Calculated properties

Co2Cu3Se4 (P-42m)
functional: r²SCAN
V/N: 19.0 Å3/atom

YNaS2 (R-3m)
functional: GGA-PBEsol
frequency of the lowest Γ-point optical mode (negative values denote imaginary frequencies): 127.8 cm⁻¹
direction-averaged optical dielectric constant: 5.380
n_∞ (orientational average): 2.320
refractive index difference n_e − n_o: -0.310

YPd2Al (P63/mmc)
functional: PET-MAD-S 1.6 (machine-learned potential)
V/N: 18.7 Å3/atom

Sb2Se3 (Fdd2), hole transport
functional: HSE06 + SOC
maximum power factor per unit relaxation time (PF/τ) at 300 K: 19 ×10¹⁰ W/(m K² s)
maximum power factor per unit relaxation time (PF/τ) at 600 K: 51 ×10¹⁰ W/(m K² s)
maximum power factor per unit relaxation time (PF/τ) at 900 K: 74 ×10¹⁰ W/(m K² s)

Bi4O4Se3 (Cm)
functional: r2SCAN+rVV10
V/N: 19.5 Å3/atom

GaSc2F9 (P-3m1)
functional: r²SCAN
m_n* parallel to the (001) plane: 4.6 mₑ
effective electron mass in the c direction: 30 mₑ

Ca3Ag2Sn3 (Cmcm)
functional: r²SCAN
elastic tensor component C11: 99.4 GPa
elastic tensor component C12: 29.2 GPa
elastic tensor component C13: 34.9 GPa
elastic tensor component C22: 82.3 GPa
elastic tensor component C23: 36.0 GPa
elastic tensor component C33: 80.1 GPa

PdCo2La5 (I4/mcm)
functional: r²SCAN
PDOS(E_F) of lanthanum 5d orbitals per eV per atom of La: 0.83
PDOS(E_F) of lanthanum 4f orbitals per eV per atom of La: 0.092
PDOS(E_F) of cobalt 3d orbitals per eV per atom of Co: 0.39
PDOS(E_F) of palladium 4d orbitals per eV per atom of Pd: 0.088

Ce4CNCl2 (P2/m)
functional: HSE06
computed VBM–CBM gap: 0.00 eV

ordered Mg0.25Hg0.25Zn0.5S (I-42m), Li_Hg
functional: r2SCAN with HSE06 band edges
remark: further charges may be stable
zero-phonon energy for electron capture at a centre of charge 0: 2.28 eV
reorganisation energy λ for electron capture by a centre of charge 0: 0.82 eV
⟨ħω⟩ (e⁻ capture, initial q = 0): 27 meV
lower-bound Huang-Rhys factor for capture of an electron by the defect with charge 0: 30.0
classical barrier for electron capture by multiphonon emission at a center of charge 0: 0.66 eV
free-to-bound emission peak (radiative electron capture, initial q = 0): 1.47 eV

Be2Si2C3 (R3m)
functional: HSE06
computed VBM–CBM gap: 2.77 eV

Y6Rh2C (P21/c)
functional: r²SCAN
zz component of the Rh electric-field-gradient tensor in its principal axis system: 10.0 ×10²¹ V/m²
Rh quadrupolar asymmetry parameter η_Q: 0.39
zz component of the C electric-field-gradient tensor in its principal axis system: 0.40 ×10²¹ V/m²
C quadrupolar asymmetry parameter η_Q: 0.92

K2GeAs2 (Ibam), (010) surface
functional: r2SCAN+rVV10
surface IE (semilocal DFT): 3.07 eV
surface electron affinity (semilocal DFT): 2.01 eV

Zr2HfMg3N6 (C2/m)
functional: r²SCAN
V/N: 11.4 Å3/atom

SrRu2O6 (P-31m), F substituting for O, 1 in 18
functional: rev-vdW-DF2
remark: doubtful: it includes the strain energy of another functional's geometry
ΔE_sub: -0.67 eV

Ce3LiK3S8 (R-3m)
functional: r2SCAN + SOC
E_g (r2SCAN+SOC): 0.92 eV

(111)-oriented Re2MoTa surface (Fm-3m)
functional: r²SCAN
work function φ: 4.03 eV

AgBaSi (P2_13)
functional: GGA-PBEsol
average DOS within approximately ±0.4 eV of the Fermi level: 0.515 states/eV per atom

ordered In0.5Ga0.5Bi (C2/m)
functional: r2SCAN+rVV10
density of states at the Fermi level with spin-orbit coupling: 0.40 per eV per atom

GeSe2 (Fdd2), As_Ge, Wyckoff 16b, (x, y, z) = (0.12, 0.14, -0.02)
functional: DD-RSH-CAM
(+/0) donor level above the valence band: 1.66 eV
(+/0) donor level below the conduction band: 1.36 eV
(0/-) acceptor level above the valence band: 1.85 eV
(0/-) acceptor level below the conduction band: 1.17 eV

GaBiSr2S5 (Cmc2_1)
functional: r2SCAN+rVV10
m*_DOS (electrons): 0.41 mₑ
conduction band effective density of states N_c at 300 K: 6.7e+18 cm⁻³
CB1–CB2 separation: 0.46 eV
m_h*: 0.98 mₑ
valence-band density-of-states effective mass: 1.5 mₑ
VB effective density of states at 300 K: 4.7e+19 cm⁻³

AlGaNP (P3m1), -0.75% [11-20] uniaxial strain
functional: rSCAN
remark: doubtful: the cell isn't fully relaxed
strain energy E_s: 0.450 meV atom⁻¹
σ (uniaxial, tension positive): -1.341 GPa

ScIrFeGa (F-43m)
functional: HSE06
V/N: 15.2 Å3/atom

SrLiNaS2 (P3m1)
functional: r2SCAN+rVV10
magnetic moment: 0.00 μB per atom

UI3Br (Cmcm)
functional: r2SCAN+rVV10 shifted to the HSE06 gap
computed onset–gap separation (E_onset − E_gap): 0.44 eV
absorption threshold for vertical transitions at α = 10 μm⁻¹: 3.37 eV
direct-transition absorption coefficient α(589 nm): 0.00 per μm
η_max of an ideal 0.5 μm thick solar cell (direct transitions only): 4.3 %

MnCoO3 (R-3), temp. 300 K
functional: r2SCAN+U
lattice thermal conductivity: 18 W m-1 K-1
phonon thermal conductivity of the isotopically pure crystal: 18 W m-1 K-1
lattice thermal conductivity at a crystallite size of 100 nm: 10 W m-1 K-1
lattice thermal diffusivity α_L: 5.9 mm²/s
volumetric specific heat at constant volume: 3.13 MJ/(m³ K)
anharmonic linewidth/frequency (heat-capacity-weighted, %): 1.0

PtLiF6 (P-31c)
functional: r²SCAN
V/N: 11.9 Å3/atom

MgLa2O4 (Cmce), hole transport
functional: HSE06 + SOC
maximum power factor per unit relaxation time (PF/τ) at 300 K: 21 ×10¹⁰ W/(m K² s)
maximum power factor per unit relaxation time (PF/τ) at 600 K: 39 ×10¹⁰ W/(m K² s)
maximum power factor per unit relaxation time (PF/τ) at 900 K: 47 ×10¹⁰ W/(m K² s)

P6_3/mmc Tm(10-10)/C2/c PrNbO4(010)
functional: r2SCAN+rVV10
d_min (film–substrate): 2.12 Å
interface dipole potential step ΔV: 0.453 eV

ordered In0.5Al2.5P2Bi (P3m1)
functional: HSE06
remark: doubtful: it includes the strain energy of another functional's geometry
formation enthalpy: -0.32 eV/atom

GdS2 (P2_1/c), temp. 300 K
functional: r²SCAN
κ_ph ∥ a: 2.7 W m-1 K-1
κ_L,b: 3.0 W m-1 K-1
c-axis lattice thermal conductivity: 2.8 W m-1 K-1

Pm-3m TiRu(110) on Pnma YF3(010)
functional: r2SCAN+rVV10 with HSE06 band edges
remark: this method failed a lab check: a barrier's change between two metals on one substrate
n-type Schottky barrier height: 3.24 eV
p-type Schottky barrier height: 7.07 eV